Formula	Symmetry	System	Theory	Result
Sr3La3P3Te2Se	Cm	-	r2SCAN	formation energy per atom -1.91 eV atom⁻¹
half-Heusler LiCaP	F-43m	-	r2SCAN	bulk modulus K 44 GPa
Ni4AuSe8	F-43m	-	r2SCAN	imaginary part of the interband dielectric function at 0.5 eV 21; imaginary part of the interband dielectric function at 0.75 eV 44; imaginary part of the interband dielectric function at 1 eV 28; imaginary part of the interband dielectric function at 1.25 eV 30; imaginary part of the interband dielectric function at 1.5 eV 20; imaginary part of the interband dielectric function at 2 eV 14
U8VMo2Tc	Imm2	-	r²SCAN, intrinsic part, bands filled at 300 K	spin Hall conductivity σ_SH from the r2SCAN meta-GGA -1415 ħ/e S/cm; σ_SH (r2SCAN, spin ∥ spin current) 1282 ħ/e S/cm
NaFeSe2	C2/c	-	r²SCAN+rVV10	largest site-resolved magnetic moment 3.48 μB; magnetisation μ_0M 0.00 T; energy change from FM to the most stable non-FM ordering -355 meV per magnetic atom
Ca2CrO3(PO4)	Cm	-	r²SCAN+U	C11 160 GPa; C12 53.7 GPa; C13 70.3 GPa; C22 116 GPa; C23 72.6 GPa; C33 122 GPa
BaPd4Au8	I4/mmm	-	r2SCAN	mean ε2 over 800–2500 nm (interband only, no Drude term) 38
Lu0.125Bi0.875VO4	I41/amd	random-alloy phase	r2SCAN	mean nearest-neighbour Lu–O distance 2.35 Å; mean nearest-neighbour Bi–O distance 2.44 Å
film of Fm-3m KBr(110) on F-43m GaP(110)	-	-	r²SCAN+rVV10	ideal work of separation 0.32 J m-2; smallest cross-interface atomic separation 2.55 Å; dipole potential step across the interface -2.14 eV
La3Fe6Si2Ge	C2/m	-	PET-OMat-S (machine-learned potential)	formation energy per atom -0.33 eV atom⁻¹
BiTiBO5	C2/c	-	r2SCAN	mean Bader effective charge Q_B of Bi 2.05 e; mean Bader effective charge Q_B of Ti 2.36 e; mean Bader effective charge Q_B of B 2.42 e; mean Bader effective charge Q_B of O -1.36 e
BiPt2O4	I41/a	-	r2SCAN	cell volume per atom 12.7 Å^3/atom